First-principles data

When Ca2Al3O6 [I-43m] (gap: G0W0) is calculated with the Bethe-Salpeter equation (on r2SCAN's bands), the lowest singlet exciton binding energy from the Bethe–Salpeter equation is 0.650 eV, the splitting between the lowest singlet exciton and the first bright exciton is 0.000 meV, the energy of the first non-dark singlet exciton relative to the lowest singlet is 0.000 meV, the total oscillator strength f_tot of the first bright exciton is 4.29 per nm³, the oscillator strength of the first bright exciton along its strongest polarization direction is 4.3 per nm³ and the energy of the lowest singlet exciton relative to the lowest triplet is 901.2 meV.